Task: estimate the DFT (r2SCAN) result for GaBr<sub>2</sub>O<sub>4</sub>(ClO<sub>2</sub>) (P2<sub>1</sub>/m).
Answer: high-frequency dielectric constant 2.81, wavenumber of the lowest optical phonon at the Γ point 50 1/cm and maximum phonon frequency ω<sub>max</sub> at Γ (with NAC) 848 1/cm

Task: estimate the DFT (r2SCAN) result for potassium lanthanum sulfide (P6<sub>3</sub>/mmc).
Answer: high-frequency dielectric constant 4.38